Simulation summary

formula  symmetry  case  experiment  functional  remark  result
La2Zn4Ga3Si  P-4m2  -  -  r2SCAN  -  V_zz(La) 4.65 ×10²¹ V/m²; La quadrupolar asymmetry parameter η_Q 0.42; magnitude of the La quadrupole coupling constant 23.2 MHz; highest ν_NQR(La) 4.88 MHz; V_zz(Si) -3.75 ×10²¹ V/m²; Si quadrupolar asymmetry parameter η_Q 0.00
Zr₅SiSb₃  P6₃/mcm, #193  -  -  r2SCAN  -  elastic stiffness constant C11 230 GPa; elastic stiffness constant C12 80.1 GPa; elastic stiffness constant C13 64.4 GPa; elastic stiffness constant C33 222 GPa; elastic stiffness constant C44 70.6 GPa
InCr5S8  C2/m  -  -  HSE06  -  computed minimum vertical gap between the valence and conduction bands 2.22 eV
InLiRbCsH₆  P3m1, #156  -0.8% (0001) biaxial strain  -  HISS+SOC  -  computed E_g 3.02 eV
K7O2IBr2  I4/mmm  -  -  r2SCAN+rVV10  -  average Bader volume of K 22.1 Å³; average Bader volume of O 20.7 Å³; average Bader volume of I 55.5 Å³; average Bader volume of Br 50.2 Å³
thorium silver phosphide (ThAg₂P₂)  P3̄m1, #164  -  -  r2SCAN  -  average on-site IFC (Th) 153 N/m; average on-site IFC (Ag) 49 N/m; average on-site IFC (P) 122 N/m
Zn₃Cd₃SeTe₅  P3m1, #156  uniaxially strained by +1% along [0001]  -  HSE06  -  cell volume per atom 31.3 Å3/atom
IrTeF7  C2  -  -  r2SCAN+rVV10  -  theoretical density 6.26 g/cm³; E_compound − E_competing phases 68 meV per atom; cohesive energy 3.70 eV/atom
lithium lead fluoride (Li₃PbF₇)  Cm, #8  -  -  r2SCAN  -  average Bader volume of Li 3.2 Å³; average Bader volume of Pb 12.6 Å³; average Bader volume of F 14.6 Å³
akimotoite (MgSiO₃)  R3̄, #148  T = 600 K  -  r2SCAN  -  frequency ω at which the normalized cumulative κ_L reaches 50% 156 1/cm; frequency ω at which the normalized cumulative κ_L reaches 90% 418 1/cm
CuSmLaBaO₅  Cmmm, #65  -  -  r2SCAN+U  4f moments left out; the magnetic order is undecided  net magnetic moment μ 0.11 μB per atom
scandium silver carbide (Sc₃AgC)  Imma, #74  -  -  r2SCAN  -  interband ε_2 averaged over 800–2500 nm 18
amorphous Si80B20 oxynitride with 72% N  -  -  -  r2SCAN+rVV10  a learned potential made the glass  minimum thermal conductivity at 300 K (Cahill-Pohl model) 1.5 W/mK; Cahill–Pohl κ_min(T → ∞) 2.2 W/mK; longitudinal speed of sound 9.16 km/s; shear wave velocity 5.25 km/s
Sc₂SiSe  R3̄m, #166  -  -  r2SCAN  -  absorption cross section per particle volume (C_abs/V) for a small sphere immersed in water, 400 to 700 nm 17 μm²/μm³; absorption cross section per particle volume (C_abs/V) for a small sphere immersed in water, 700 to 1350 nm 5.9 μm²/μm³
cubic barium selenide (100) on tetragonal barium peroxide (001)  -  -  -  r2SCAN+rVV10 with HSE06 band edges  -  valence band offset E_v(film) − E_v(substrate) 0.983 eV; conduction band offset E_c(film) − E_c(substrate) -0.207 eV
lanthanum titanium sulfide (LaTiS₃)  Pnma, #62  -  -  r2SCAN  -  V_zz(La) 2.73 ×10²¹ V/m²; La quadrupolar asymmetry parameter η_Q 0.99; magnitude of the La quadrupole coupling constant 13.6 MHz; highest ν_NQR(La) 2.61 MHz; V_zz(Ti) -4.83 ×10²¹ V/m²; Ti quadrupolar asymmetry parameter η_Q 0.27
La-Au-Zn compound La₂Au₃Zn₂  Cmcm, #63  -  -  r2SCAN  -  formation energy per atom -0.72 eV/atom
PbSnTe2  R3m  -  Pb0.50Sn0.50Te (alloy, NaCl type, Fm-3m): hole mass = 0.385 m_e (4.5e+20 carriers per cm³, 77 K, susceptibility mass, p-type, Drude fit, infrared reflectivity)  r2SCAN+rVV10  -  electron effective mass for density of states calculations 0.86 m0; electron effective density of states (Nc) at 300 K 2e+19 cm^-3; energy separation to the next conduction band 1.83 eV; effective hole mass 0.34 m0; valence-band density-of-states effective mass 1.8 m0; effective valence band density of states (300 K) 6e+19 cm^-3
ZnErAsO  P4/nmm, #129  electrons in the conduction band  -  r2SCAN + SOC  -  peak τ-scaled power factor σS²/τ at 300 K 18 ×10¹⁰ W/(m K² s); peak τ-scaled power factor σS²/τ at 600 K 58 ×10¹⁰ W/(m K² s); peak τ-scaled power factor σS²/τ at 900 K 100 ×10¹⁰ W/(m K² s)
La-Mg-Pt compound LaMg₁₁Pt  C2/m, #12  -  -  r2SCAN  -  La 5d electron count per atom (filled states) 3.2; E_F-referenced center of mass of the occupied La 5d partial DOS -1.22 eV; La 4f electron count per atom (filled states) 0.1; E_F-referenced center of mass of the occupied La 4f partial DOS -0.96 eV; Pt 5d electron count per atom (filled states) 9.5; E_F-referenced center of mass of the occupied Pt 5d partial DOS -3.22 eV
hafnium iron phosphide (HfFe₂P₂)  I4/mmm, #139  -  -  r2SCAN  -  lightness (L*) 72; CIELAB a* (+ red, − green) -1; b* value 2; colour coordinate C* (CIELAB) 2
Mn3Al2Ge  Cmmm  -  -  r2SCAN  -  mean Bader charge on manganese atoms -0.11 e; mean Bader charge on aluminum atoms 0.74 e; mean Bader charge on germanium atoms -1.16 e
film of V₃B₂ on 3C-SiC(001)  -  -  -  r2SCAN  -  interfacial energy γ 2.41 J/m2
Zr2Ta3C3N  P3m1  -  -  r2SCAN  -  formation energy per atom -1.07 eV/atom